{"formula": "InMnVBr6", "sg": "P312", "xc": "HISS", "magnetic moment per atom [Bohr magnetons per atom]": 0.78}
{"formula": "FePd12Al3", "sg": "P4/mmm", "xc": "DFT (r2SCAN)", "magnetic moment per atom [Bohr magnetons per atom]": 0.00}
{"formula": "ScSe2", "sg": "C2/m", "xc": "DFT (r2SCAN)", "magnetic moment per atom [Bohr magnetons per atom]": 0.00}
{"formula": "SrCaPb2O6", "sg": "R3", "xc": "hybrid DFT (HSE06)", "magnetic moment per atom [Bohr magnetons per atom]": 0.00}
{"formula": "Co3(PO4)2·H2O", "sg": "P21/c", "xc": "r2SCAN+U", "magnetic moment per atom [Bohr magnetons per atom]": 0.00}
{"formula": "Mn(SO2)2(AsF6)2", "sg": "Fdd2", "xc": "r2SCAN+U", "magnetic moment per atom [Bohr magnetons per atom]": 0.00}
{"formula": "Tl2Se2S", "sg": "Cmc21", "xc": "r2SCAN+rVV10", "magnetic moment per atom [Bohr magnetons per atom]": 0.00}
{"formula": "Y5Sb3", "sg": "P63/mcm", "xc": "DFT (PBEsol)", "magnetic moment per atom [Bohr magnetons per atom]": 0.00}